DFT results

Within Boltzmann equation in PBEsol, magnesium nickel oxide (Mg3NiO4) in Pm-3m, No. 221 (temperature: 300, grain: 20) (remark: without scattering by spins) is found to have an average lattice thermal conductivity at 300 K from the Boltzmann transport equation (PBEsol) of 33.75 W/(m K), a phonon thermal conductivity κ_ph in the direction where it is lowest, from the Boltzmann equation with the PBEsol functional at 300 K of 33.75 W/(m K), a ratio of highest to lowest directional lattice thermal conductivity at 300 K from the Boltzmann transport equation with PBEsol of 1.00 and a PBEsol mean LTC in 20 nm grains at 300 K from Boltzmann transport theory of 9.99 W/(m K).